Calculated properties

rhombohedral Y4TeS2 (space group R-3m); DFT-r2SCAN; bulk modulus K 72 GPa
monoclinic ZnCuP2O7 (space group P21/c); r2SCAN+U; O 2p orbital occupancy per atom 5.1; centroid of the occupied O 2p PDOS (E_VBM = 0) -3.26 eV
tetragonal ZnPd5Mg2Si2 (space group P4/mbm); DFT-r2SCAN; width of the hyperbolic region 0.00 eV; ⟨ε_2^inter⟩ (800–2500 nm) 39
a-Si0.82Al0.18O1.34N0.38; DFT-r2SCAN (remark: a learned potential made the glass); formation energy E_f -2.456 eV per atom